Computed values

1. Al6AuBa in P4/mmm, #123, neutral V_Al (9-fold site), 32-atom supercell, elemental reference states: MS1 (remark: doubtful: it includes the strain energy of another functional's geometry) formation energy 1.6 eV
2. O3VY in P63cm, #185, temperature: 300 K: r²SCAN+U third-order anharmonic force in classically sampled thermal configurations as a percent of the harmonic force 16, four-phonon scattering as a percentage of all scattering of heat-carrying phonons 3, wave-like tunneling share of κL in percent 6
3. CaNi2Si in P63/mmc, #194: r2SCAN plasma frequency 5.6 eV, rms Fermi velocity 0.61 ×10⁶ m/s, D(EF) including both spins 0.54 per eV per atom, λep 0.34, transport electron-phonon coupling constant 0.34, phonon energy at 50% of the integrated transport EPC strength λtr 20 meV
4. (100)-oriented C2Hf4N surface in C2/m, #12: r2SCAN surface formation energy 2.5 J/m2